First-principles data

C4H20B4Cl2N2O6 (P-1) / r²SCAN+D3(BJ) / cell volume V (Z = 1) 352.0 Å³
Ca3GeO5 (P-43m) / PBEsol / cell volume V (Z = 1) 128.0 Å³ / volume per atom 14.22 Å³